## CdHgZn2Te2Se2 (Pm)
PET-MAD-S 1.6 (machine-learned potential) results
unit cell volume: 230.2 Å³
number of formula units Z: 1